crystal, symmetry, theory, result
tetragonal zirconium tantalum vanadium germanide ZrTaV2Ge2, #99, DFT-HSE06, volume of the conventional unit cell 94.79 Å³; number of formula units Z 1
tetragonal hafnium palladium germanide Hf2Pd2Ge, #127, DFT-r2SCAN, volume of the conventional unit cell 180.5 Å³; number of formula units Z 2
hexagonal La6ZnBi2 intermetallic, #189, r2SCAN+D3(BJ), volume of the conventional unit cell 291.9 Å³; number of formula units Z 1
hexagonal titanium tungsten rhenium silicide Ti3W2ReSi12, #181, DFT-r2SCAN, volume of the conventional unit cell 726.8 Å³; number of atoms in the cell 54
triclinic W2NbFeLi4O12, #1, DFT-r2SCAN, volume of the conventional unit cell (Z = 1) 204.6 Å³; volume per atom 10.23 Å³
hexagonal WSeTe, #186, optB88-vdW, volume of the conventional unit cell 141.5 Å³; number of atoms in the cell 6
rhombohedral lutetium zirconium titanium oxide Lu4ZrTi3O14, #166, DFT-r2SCAN, volume of the conventional unit cell (hexagonal axes) 778.2 Å³; number of formula units Z 3
orthorhombic R-13, #36, rev-vdW-DF2, volume of the conventional unit cell 339.8 Å³; number of atoms in the cell 20